At the r²SCAN+rVV10 level, Tl₃AgZr₂Se₆ (space group C2/m) shows a Zr–Se nearest-neighbor distance of 2.69 Å, an Ag–Se nearest-neighbor distance of 2.82 Å and a Tl–Se nearest-neighbor distance of 3.17 Å.
At the r²SCAN with spin–orbit coupling level, hole carriers in half-Heusler NbRhSn (remark: The undoped crystal's own electrons and holes change the coefficient by 10 μV/K or more up to 10¹⁹ per cm³ at 900 K, and the second set's often at heavier doping and lower temperature too. Those values hang on the gap, and on giving electrons and holes the same relaxation time. HSE06 gives these bands a gap of 1.28 eV) shows an absolute Seebeck coefficient S(T = 600 K) at doping level N = 1e+18 cm⁻³ of 726 uV/K, an absolute Seebeck coefficient S(T = 600 K) at doping level N = 1e+19 cm⁻³ of 532 uV/K, an absolute Seebeck coefficient S(T = 600 K) at doping level N = 1e+20 cm⁻³ of 342 uV/K and an absolute Seebeck coefficient S(T = 600 K) at doping level N = 1e+21 cm⁻³ of 192 uV/K.
At the r²SCAN+D3(BJ)-ATM level, a N_O center (site 5 of 8) in Mg₂Sc₃GaO₈ (space group Cm) (site fraction 1/16) shows a calculated max. energy gap near E_F of 2.130 eV and a calculated electronic gap between occupied and empty levels of 1.256 eV.
At the r²SCAN+rVV10 level, CaCuScTe₃ (space group Pnma) shows a Cu quadrupolar coupling constant C_Q (absolute value) of 3.69 MHz, a highest pure quadrupole resonance frequency of copper of 1.89 MHz, an EFG V_zz (Sc) of 0.82 ×10²¹ V/m², a Sc quadrupolar asymmetry parameter η_Q of 0.77, a Sc quadrupolar coupling constant C_Q (absolute value) of 4.37 MHz and a highest pure quadrupole resonance frequency of scandium of 0.876 MHz.
According to r2SCAN, Ba₂Pt₂In₃Sn (space group Cm) has a single-crystal elastic constant C44 of 46.1 GPa, a single-crystal elastic constant C55 of 20.2 GPa, a single-crystal elastic constant C66 of 19.5 GPa, a single-crystal elastic constant C15 of 1.2 GPa, a single-crystal elastic constant C25 of 0.8 GPa and a single-crystal elastic constant C35 of -1.7 GPa.
According to r2SCAN, Na2CaP2O7 (space group P-1) has a K_0 of 50 GPa.
According to PBEsol, BaIr₂Sb₂ (space group I4/mmm) (remark: without LO-TO splitting) has a maximum zone-center phonon frequency (no LO-TO splitting) of 203 cm^-1.
At the r2SCAN level, Li5GaO4 (space group Pbca) (at 300 K) shows an upper cut-off frequency enclosing 50% of the integrated spectral thermal conductivity κ(ω) of 73 cm^-1 and an upper cut-off frequency enclosing 90% of the integrated spectral thermal conductivity κ(ω) of 124 cm^-1.
At the r²SCAN+rVV10 level, Dy₂CdTe₄ (space group Fd-3m) shows an average volume per atom of 34.9 Å³/atom.
At the r2SCAN level, Ti4Co3Rh (space group R-3m) shows an EFG V_zz (Rh) of -1.64 ×10²¹ V/m² and a Rh quadrupolar asymmetry parameter η_Q of 0.00.
At the r²SCAN and r²SCAN+rVV10 level, Mg₃In₂Se₆ (space group R3) (remark: signs depend on the cell's orientation) shows an electro-optic coefficient r33 of -2.87 pm/V, an electro-optic coefficient r11 of -1.93 pm/V, an electro-optic coefficient r13 of 1.68 pm/V, an electro-optic coefficient r51 of 0.85 pm/V, an electro-optic coefficient r22 of -0.14 pm/V and an electro-optic coefficient r41 of 0.10 pm/V.
At the r2SCAN level, amorphous Si₀.₄₄Sr₀.₄₄Al₀.₁₂O₁.₅ (remark: a learned potential made the glass) shows a formation energy E_f of -3.159 eV/atom.
According to DD-RSH-CAM, a Li_Sr center in SrCa₂Te₃ (space group Immm) (remark: further charges may be stable) has an E(+/-) - E_VBM of 0.21 eV and an E_CBM - E(+/-) of 2.55 eV.
According to r2SCAN, La₂CdCu (space group P4/mmm) (cell parameters taken from La₂AgCu) has a mean nearest-neighbour (NN) spacing of 3.169 Å and a mean distance between the cadmium site and the 14 closest atoms of 3.516 Å.
According to r2SCAN, Ti2TaMo3 (space group Cmmm) has an intensity reflection coefficient at 450 nm of 52 %, an intensity reflection coefficient at 550 nm of 51 %, an intensity reflection coefficient at 633 nm of 52 % and an intensity reflection coefficient at 650 nm of 53 %.
According to r²SCAN+rVV10, Ag₄Br₅F₂ (space group C2/m) has an avg. Bader charge (Ag) of 0.75 e, an avg. Bader charge (Br) of -0.31 e and an avg. Bader charge (F) of -0.73 e.